{"formula": "Ta3Pt on an a-HfO2 substrate", "xc": "r2SCAN with HSE06 band edges", "remark": "a learned potential made the glass; doubtful", "hole injection barrier [eV]": 4.09}
{"formula": "CoNi3In12", "sg": "Amm2", "xc": "r²SCAN", "density [g/cm³]": 7.980, "mean NN distance [Å]": 2.609, "lattice parameter along the a axis [Å]": 7.202, "length of lattice vector b [Å]": 9.619, "c-axis length [Å]": 9.689, "average distance d_avg from Co to the 9 nearest atoms [Å]": 2.688}
{"formula": "ScSbSe3", "sg": "R3m", "case": "Sb on Se's site, site 3a at 0 0 0.82, in the growth that favours it most", "xc": "r2SCAN+rVV10 with HSE06 band edges", "defect formation energy with EF halfway between the VBM and CBM [eV]": -0.24}
{"formula": "Ni2GeSi", "sg": "P21/m", "case": "(10-1) surface, no spin", "xc": "r²SCAN", "WF [eV]": 4.99}
{"formula": "SrPbSn2O6", "sg": "R3", "xc": "G0W0+BSE", "index of refraction at 589 nm (excitons included)": 2.130}
{"formula": "xenotime holmium(III) phosphate", "case": "hole transport", "xc": "HSE06", "thermopower at 600 K for a doping level of 1e+18 cm⁻³ [uV/K]": 811, "thermopower at 600 K for a doping level of 1e+19 cm⁻³ [uV/K]": 613, "thermopower at 600 K for a doping level of 1e+20 cm⁻³ [uV/K]": 416, "thermopower at 600 K for a doping level of 1e+21 cm⁻³ [uV/K]": 236}
{"formula": "Ba3MgIr2O9", "sg": "P-3m1", "xc": "r²SCAN", "principal component of the electric field gradient at the magnesium site [×10²¹ V/m²]": -0.05, "quadrupole asymmetry parameter for magnesium": 0.00, "modulus of the magnesium nuclear quadrupole coupling e²Qq/h [MHz]": 0.223, "highest Mg NQR frequency [MHz]": 0.067}
{"formula": "Cs2HOCl(010) slab", "sg": "P21/m", "case": "9.3 Å film", "xc": "HISS", "remark": "doubtful: it includes the strain energy of another functional's geometry", "specific surface energy [J/m2]": 0.16}